First-principles data

crystal, space group, case, theory, result
ZnTa2O6, Pbcn, -, r2SCANh, formation energy -2.81 eV/atom
AgGaTeS, Cc, temperature: 300, Boltzmann equation in r2SCAN, "r2SCAN BTE lattice thermal conductivity at 300 K, averaged over x, y and z 1.06 W/m-K; lowest directional κL at 300 K (r2SCAN, phonon BTE) 0.93 W/m-K; lattice thermal conductivity anisotropy ratio κ_max/κ_min at 300 K (BTE, r2SCAN) 1.39; ⟨Γ/ω⟩ (phonon BTE, r2SCAN, 300 K) 3.58 %; fractional contribution of intermode tunnelling to κph at T = 300 K from the phonon Boltzmann equation in r2SCAN 8.05 %"
Y2CuB4O10, P21/c, -, DFT-r2SCAN, magnetic moment 0.06 Bohr magnetons per atom
Mg2GaVN4, Pmn21, "(100) surface, ending in half a plane of Mg2N2 over GaVN2, Mg2N2 and GaVN2, from the bulk band edges", DFT-r2SCAN, CBM depth below vacuum 2.13 eV